First-principles data

CsNbO6Pu (Imma)
functional: r²SCAN
abs(m_spin) on Pu (SOC): 1.87 μ_B

La3NSb (P6_3/mmc)
functional: r2SCAN+rVV10
shear modulus: 30.2 GPa
Young modulus: 77.8 GPa
Poisson ratio: 0.29
crystal density: 7.13 g/cm3
inverse volume compressibility: 62.0 GPa
universal anisotropic index: 0.24

CuGeS7Y3 (P6_3), V_Y center
functional: r2SCAN with HSE06 band edges
(−2/−3) CTL above the VBM: 1.35 eV
(−2/−3) CTL below the CBM: 1.51 eV

HfO4Zn2 (C2/m), conduction electrons
functional: HSE06 + spin-orbit coupling
Seebeck coefficient at 600 K and a carrier concentration of 1e+18 cm⁻³: -458 uV/K
Seebeck coefficient at 600 K and a carrier concentration of 1e+19 cm⁻³: -264 uV/K
Seebeck coefficient at 600 K and a carrier concentration of 1e+20 cm⁻³: -100 uV/K

TlSnF7 (P21/c)
functional: r²SCAN
hole eff. mass (12° from c): 41 m0
b-axis hole effective mass: 44 m0

BiInTeS2 (P21/m)
functional: r2SCAN+rVV10 shifted to the HSE06 gap
calculated onset energy in excess of the band gap Eg: 0.40 eV
optical absorption edge at 10 μm⁻¹ (direct transitions only): 2.23 eV
direct absorption coefficient at 589 nm: 3.5 per μm
maximum theoretical PV efficiency for a 0.5-micrometer-thick absorber (direct absorption only): 17.7 %

ordered In0.75Ga0.25P (P-43m), electron self-trapping
functional: r²SCAN
remark: no self-trapped carrier was found
self-trapping energy: 0.00 eV

Al9Co2Sr (P6/mmm)
functional: r²SCAN
Sr phonon band center: 85 cm-1
Co phonon band center: 244 cm-1
Al phonon band center: 267 cm-1

LiZrNiGa (F-43m)
functional: r²SCAN
energy above the convex hull: 0.0 meV/atom
cohesive energy: 4.24 eV atom⁻¹
crystal density: 6.71 g/cm3

O4VZn2 (C2/m)
functional: r2SCAN+U
energy above the convex hull: 73 meV/atom
crystal density: 5.58 g/cm3
experimental value: O4VZn2 (Fd-3m): density = 5200 kg/m³

Cu4IrZn3 (Immm)
functional: r²SCAN
average Bader volume of Ir: 18.7 Å3
average Bader volume of Cu: 12.0 Å3
average Bader volume of Zn: 11.1 Å3

Al2SnTe (I-42d)
functional: r2SCAN+rVV10 and r2SCAN
remark: signs depend on the cell's orientation
e14 coefficient: 0.21 C m⁻²
e36 coefficient: 0.18 C m⁻²